First-principles data

compound & space group & system & method & remark & highest-frequency Γ mode without LO–TO splitting [cm^-1] \\
\hline
Al$_3$As$_2$CuSe$_2$ & P$\bar{4}$m2 & - & PET-OMat-S (machine-learned potential) & without LO-TO splitting & 386 \\
Hf$_4$S$_9$TeZr & P3m1 & +3% strain applied along the [11$\bar{2}$0] axis & r2SCAN+D3(BJ) & without LO-TO splitting & 342 \\
CaO$_6$SeZn$_2$ & R$\bar{3}$ & fixed CaZn$_2$TeO$_6$ cell & r2SCAN & without LO-TO splitting & 670 \\
C$_{10}$H$_{24}$Cu$_2$N$_4$O$_8$ & P$\bar{1}$ & - & rVV10 & not the ground state; without LO-TO splitting & 3083 \\